Calculated properties

Task: estimate the r2SCAN+rVV10 result for In3Ir5S12 (C2/c).
Answer: magnetic moment 0.00 μB/formula unit

Task: estimate the r2SCAN result for W$_{2}$RuB$_{2}$ (Immm).
Answer: total spin moment per formula unit 0.00 μB